{"formula": "CaMg2NSb", "sg": "P4/mmm", "xc": "SCAN+rVV10", "volume of the unit cell [Å³]": 91.88, "number of atoms in the cell": 5}
{"formula": "ZrRuGa", "sg": "Imma", "xc": "PET-OMat-S (machine-learned potential)", "volume of the conventional unit cell [Å³]": 201.9, "number of atoms in the cell": 12, "volume per atom [Å³]": 16.82}
{"formula": "ScRh2PtB", "sg": "P4/mmm", "xc": "PET-OMat-S (machine-learned potential)", "unit cell volume (5 atoms) [Å³]": 71.65}
{"formula": "Ni2Pd2SbAs", "sg": "P4mm", "xc": "r2SCAN meta-GGA", "conventional cell volume [Å³]": 91.39, "number of formula units Z": 1}
{"formula": "Sn3GeO8", "sg": "Cmmm", "xc": "HISS+SOC", "cell volume [Å³]": 265.3, "number of formula units Z": 2}
{"formula": "Kr", "sg": "Im-3m", "xc": "optB86b-vdW", "volume of the unit cell (2 atoms) [Å³]": 91.72, "volume per atom [Å³]": 45.86}
{"formula": "CaCo2SiP", "sg": "Fmm2", "xc": "MACE-MPA-0 (machine-learned potential)", "unit cell volume (Z = 4) [Å³]": 295.9}
{"formula": "BaPb2SrO4", "sg": "Cmmm", "xc": "r2SCAN meta-GGA", "unit-cell volume [Å³]": 293.8, "number of atoms in the cell": 16}
{"formula": "Na2MgSeS", "sg": "I212121", "xc": "LAK", "remark": "doubtful: the cell isn't fully relaxed", "unit cell volume [Å³]": 516.3, "number of atoms in the cell": 20}
{"formula": "antiperovskite Sc3AlC", "xc": "r2SCAN meta-GGA", "cell volume (5 atoms) [Å³]": 91.25, "volume per atom [Å³]": 18.25}
{"formula": "Si2Al3", "sg": "Immm", "xc": "GGA-PBEsol", "unit cell volume (Z = 2) [Å³]": 152.3}
{"formula": "Nb3Si2", "sg": "P4/mbm", "xc": "GGA-PBEsol", "unit-cell volume [Å³]": 156.1, "number of atoms in the cell": 10, "volume per atom [Å³]": 15.61}
{"formula": "CV2", "sg": "P-3m1", "xc": "optB86b-vdW", "unit-cell volume (3 atoms) [Å³]": 32.16}
{"formula": "PdCu8", "sg": "I4/mmm", "xc": "r2SCAN meta-GGA", "cell volume [Å³]": 213.5, "number of atoms in the cell": 18, "volume per atom [Å³]": 11.86}
{"formula": "Mn2O3(OH)", "sg": "Pm", "xc": "r²SCAN+U", "volume of the conventional unit cell [Å³]": 71.68, "number of formula units Z": 1}
{"formula": "MnAl3", "sg": "P42/mnm", "xc": "PET-OMat-S (machine-learned potential)", "volume of the conventional unit cell (Z = 4) [Å³]": 259.0}
{"formula": "In2AlNSb2", "sg": "I-4m2", "xc": "r2SCAN meta-GGA", "unit-cell volume [Å³]": 308.3, "number of atoms in the cell": 12}
{"formula": "MgPdAu6", "sg": "I4/mmm", "xc": "EAM (force field)", "volume of the unit cell (Z = 2) [Å³]": 272.4}
{"formula": "Ba2SrIn2", "sg": "P-3m1", "xc": "MACE-MPA-0 (machine-learned potential)", "unit-cell volume [Å³]": 217.8, "number of atoms in the cell": 5, "volume per atom [Å³]": 43.55}
{"formula": "CoPd2PtGe8", "sg": "C2", "xc": "PET-OMat-S (machine-learned potential)", "volume of the conventional unit cell (Z = 2) [Å³]": 410.6}
{"formula": "CuAu-ordered InGaSb2", "xc": "AM05", "cell volume [Å³]": 129.0, "number of formula units Z": 1, "volume per atom [Å³]": 32.26}
{"formula": "HgGa2As2", "sg": "Cmmm", "xc": "DFT-LDA", "conventional cell volume (Z = 2) [Å³]": 196.7}
{"formula": "RuTaAl2", "sg": "I4/mmm", "xc": "GGA-PBEsol", "unit-cell volume (8 atoms) [Å³]": 120.4, "volume per atom [Å³]": 15.05}
{"formula": "AgAlTiSe4", "sg": "I-4", "xc": "r2SCAN meta-GGA", "cell volume V [Å³]": 371.0, "number of formula units Z": 2}
{"formula": "YSc2AlN4", "sg": "R-3m", "xc": "PET-OMat-S (machine-learned potential)", "unit-cell volume (hexagonal axes) [Å³]": 276.9, "number of atoms in the cell": 24, "volume per atom [Å³]": 11.54}
{"formula": "Rb2MgV2O7", "sg": "P-421m", "xc": "r²SCAN+U", "unit cell volume (Z = 2) [Å³]": 428.2}
{"formula": "B3As2Sb", "sg": "P3m1", "xc": "GGA-PBE", "unit cell volume [Å³]": 92.28, "number of formula units Z": 1}
{"formula": "NbS2", "sg": "P-6m2", "xc": "r²SCAN+rVV10", "volume of the unit cell [Å³]": 64.17, "number of formula units Z": 1, "volume per atom [Å³]": 21.39}
{"formula": "C4H11GaN2S2", "sg": "P21/c", "xc": "r²SCAN+rVV10", "unit-cell volume (80 atoms) [Å³]": 776.8}
{"formula": "Ca8Pd3Au", "sg": "P422", "xc": "r2SCAN meta-GGA", "unit cell volume (12 atoms) [Å³]": 336.9, "volume per atom [Å³]": 28.08}
{"formula": "ZrO2", "sg": "C2/m", "xc": "GGA-PBE", "conventional cell volume [Å³]": 365.1, "number of formula units Z": 8}
{"formula": "YZrGe", "sg": "P4/nmm", "xc": "vdW-DF3-opt2", "cell volume [Å³]": 135.7, "number of formula units Z": 2}